Task: estimate the PBE result for Cr3F6O6Sb4 (I23).
Answer: total spin moment 11.27 μB per formula unit

Q: What does r²SCAN+rVV10 give for CaI8Mg3 (P-3m1)?
A: The total spin moment is 0.00 μB per formula unit.

Task: estimate the PBE result for AuCu3-type In3Y (Pm-3m).
Answer: total spin moment 0.00 μB per formula unit

Q: What does TPSS give for Fe2PdPt (P4/mmm)?
A: The total spin moment is 6.66 μB per formula unit.

Q: What does r²SCAN+rVV10 give for LiNp2RbSe4 (Cmcm)?
A: The total spin moment is 0.00 μB per formula unit.

Q: What does r²SCAN+rVV10 give for RbK2InAs2 (Pbcm)?
A: The total spin moment is 0.00 μB per formula unit.

Task: estimate the PBEsol result for Mo8NO15 (P1).
Answer: total spin moment 0.00 μB per formula unit

Q: What does r²SCAN give for As2FeNi2O8 (Cmce)?
A: The total spin moment is 0.00 μB per formula unit.